DFT results

Ga2InAg3 [Pmmn, #59]
functional: r2SCAN
real part of the relative permittivity at 633 nm: -18
ε″(633 nm): 25

Sr2Pt6SiB [R-3m]
functional: r2SCAN
real part of the relative permittivity at 633 nm: -2.5
ε″(633 nm): 18